optB88-vdW gives a (112̄0)-oriented surface of trigonal gold tin arsenide (AuSnAs) (P3m1, no. 156) (3.9 Å film) (remark: doubtful: it includes the strain energy of another functional's geometry) a surface energy γ of 0.6 J m⁻².
HSE06 gives Cs2Rb2Mg3CdP4 (Fmm2) (remark: doubtful: it includes the strain energy of another functional's geometry) an enthalpy of mixing ΔH_mix from the P4mm end members CsRbMg₂P₂ and CsRbCd₂P₂ of -3.540 meV atom⁻¹.
r²SCAN with HSE06 band edges predicts that Te at the As position in boron subarsenide (B₆As) (remark: further charges may be stable) has a zero-phonon line (ZPL) for hole capture at q = 0 of 2.80 eV, a relaxation energy for hole capture in charge state 0 of 0.27 eV, a mean phonon energy ħω for hole capture at q = 0 of 44 meV, a Huang–Rhys factor S (lower bound, hole capture, q = 0) of 6.2, a classical NMP hole-capture barrier (initial charge state 0) of 5.87 eV and an E_em (radiative h⁺ capture, initial charge 0) of 2.52 eV.
r²SCAN with HSE06 band edges predicts that N at the O position in monoclinic Ag₂PO₃F (C2/c, no. 15) (site 8f at 0.18 0.34 0.32) (remark: further charges may be stable) has a zero-phonon line (ZPL) for hole capture at q = -1 of 1.54 eV, a relaxation energy for hole capture in charge state -1 of 0.44 eV, a classical NMP hole-capture barrier (initial charge state -1) of 0.69 eV and an E_em (radiative h⁺ capture, initial charge -1) of 1.10 eV.
r²SCAN predicts that tetragonal intermetallic SrMg₂ZnSn (I4mm, no. 107) has a resistivity–mean free path product along the worst axis of 21.0 ×10⁻¹⁶ Ω m².
r²SCAN+rVV10 predicts that orthorhombic cesium thallium silver iodide (CsTl₂AgI₄) (Cmcm, no. 63) has an E_above_hull of 33 meV atom⁻¹, a cohesive energy of 2.67 eV per atom, a mass per unit volume of 5.61 g cm⁻³ and a formation enthalpy with spin-orbit coupling of -0.811 eV per atom.
r²SCAN predicts that cubic hafnium nickel arsenide (Hf₃Ni₃As₄) (I4̄3d, no. 220) has a V/N of 16 Å³/atom.
r²SCAN gives tetragonal KH₂PO₄ an effective mass of electrons in the (001) plane of 0.51 m₀ and an electron mass parallel to the c-axis of 0.55 m₀.
r²SCAN with HSE06's shift gives amorphous germanium-arsenic-tellurium-selenium (25 at.% Ge, 5 at.% As, 23 at.% Te and 47 at.% Se) (remark: a learned potential made the glass; this method failed a lab check: Tauc gap, between like materials) a calculated Tauc gap energy E_T of 0.961 eV.
r²SCAN+rVV10 predicts that amorphous germanium-antimony-selenium (31 at.% Ge, 7 at.% Sb and 62 at.% Se) (remark: a learned potential made the glass; its conductivities tend to be high) has a Cahill-Pohl lower limit to the thermal conductivity at 300 K of 0.27 W m-1 K-1, a κ_min (Cahill-Pohl, high-T limit) of 0.27 W m-1 K-1, a longitudinal sound velocity of 2.26 km s⁻¹ and a transverse sound velocity of 1.25 km s⁻¹.
r²SCAN predicts that monoclinic lanthanum scandium chromium sulfide (La₂ScCrS₆) (P2₁/c, no. 14) (at 300 K) has a κ_L ∥ a (within one 100 nm grain) of 1.6 W m-1 K-1, a lattice thermal conductivity along the b axis within a single 100 nm grain of 2.0 W m-1 K-1 and a lattice thermal conductivity κ_L of an individual 100 nm crystallite along the c axis of 2.1 W m-1 K-1.
HSE06 predicts that orthorhombic manganese americium sulfide (MnAmS₃) (Pnma, no. 62) has a calculated energy gap of 0.0 eV.
r²SCAN gives tetragonal CuGaSiSe₄ (I4̄, no. 82) a largest phonon frequency in the Brillouin zone of 436 cm⁻¹, a highest longitudinal-optic mode frequency at the Brillouin zone centre of 428 cm⁻¹, a ⟨ω_ph⟩ of 182 cm⁻¹, a Debye temperature Θ_D based on the mean phonon frequency ⟨ω⟩ of 348 K, a widest phononic band gap of 112 cm⁻¹ and a ZPE of 33.8 meV atom⁻¹.
r²SCAN predicts that orthorhombic La₃GaOS₅ (Pnma, no. 62) has a mean La Bader volume of 20.2 Å^3, a mean Ga Bader volume of 12.2 Å^3, a mean O Bader volume of 13.2 Å^3 and a mean S Bader volume of 26.8 Å^3.
r²SCAN gives monoclinic AgSnGeO₅ (C2/c, no. 15) a max. atomic-sphere spin moment m_s of 0.45 Bohr magnetons.
r²SCAN predicts that triclinic iron chromium sulfide (Fe₃Cr₁₂S₂₀) (P1̄, no. 2) has a mean atoms-in-molecules (AIM) charge on Fe of 1.11 e, a mean atoms-in-molecules (AIM) charge on Cr of 1.37 e and a mean atoms-in-molecules (AIM) charge on S of -0.99 e.
r²SCAN predicts that Na2Cu3Ge4O12 (P-1) (at 600 K) has a κ_L along a of 2.1 W m-1 K-1, a κ_L,b of 1.4 W m-1 K-1 and a κ_L along c of 1.9 W m-1 K-1.
r²SCAN+rVV10 with HSE06 band edges predicts that a LuPd(110) [Pm3̄m]/Sr₂SnS₄(100) [Ama2] Schottky contact, lattice match 2 (remark: this method failed a lab check: a barrier's change between two metals on one substrate) has a barrier height Φ_Bn of 0.818 eV and a barrier height Φ_Bp of 2.77 eV.
r²SCAN predicts that cubic intermetallic Sc₂PtAg (Fm3̄m, no. 225) has a D(E_F) of 0.62 per eV per atom.
PET-OMat-S (machine-learned potential) predicts that trigonal cerium silver gold germanide (Ce₂AgAuGe₂) (P3m1, no. 156) (1 + 1 superlattice) has a bulk modulus B of 68 GPa.
HSE06 gives MnThSe3 (Cmcm) a calculated energy gap of 1.4 eV.
r²SCAN gives CuZr3N (Pmmm) an enthalpy of formation of -0.7 eV per atom.
r²SCAN predicts that monoclinic Sc₆SnP₂Se₃ (C2/m, no. 12) has a V/N of 21 Å³/atom.
r²SCAN gives monoclinic intermetallic Mg₂Pd₄Al₃ (C2/m, no. 12) a bulk modulus B of 110 GPa.
r²SCAN+rVV10 gives monoclinic Sc₄SnSbTe₂ (P2/m, no. 10) a Te 5p PDOS per atom integrated over occupied states of 4.7 and an occupied Te 5p band center relative to the Fermi level of -4.21 eV.
r²SCAN+rVV10 predicts that orthorhombic hafnium gallium telluride (Hf₂GaTe) (Cmcm, no. 63) has a colour parameter L* of 69, a color coordinate a* of 0.00, a b* of 1 and a CIELAB chroma C* of 1.
r²SCAN predicts that the (100) surface of BaPtSi3 (I4mm) (ending in BaPtSi3 over BaPtSi3) has a surface relaxation Δz of the outer Ba atoms (relative to the slab center, outward positive) of 0.21 Å and a surface relaxation Δz of the outer Pt atoms (relative to the slab center, outward positive) of -0.23 Å.
r²SCAN gives Pd2CuSb (Fm-3m) a shortest Pd–Cu bond length of 2.73 Å and a shortest Pd–Sb bond length of 2.73 Å.
r²SCAN gives Pd3AgAu2 (Cmmm) an interband contribution to ε_2 at 3 eV of 11 and an interband contribution to ε_2 at 5 eV of 4.9.
r²SCAN predicts that monoclinic intermetallic Y₃RhCu₃ (C2/m, no. 12) has a V_zz at the Rh nucleus of -8.27 ×10²¹ V/m² and an EFG asymmetry parameter η at the Rh site of 0.52.
r²SCAN+U predicts that the (01-12) surface of MnZr(BO3)2 (R-3) (ending in half a plane of O over half a plane of B2O2, half a plane of O and MnZr) has a surface energy γ of 0.8 J m⁻².
r²SCAN predicts that tetragonal intermetallic Nb₃RuMo₄ (P4/mmm, no. 123) has a V/N of 16 Å³/atom.